Computed values

crystal; symmetry; functional; unit cell volume (hexagonal axes) [Å³]; number of formula units Z
Nb3WS8; #166; LDA; 648.9; 3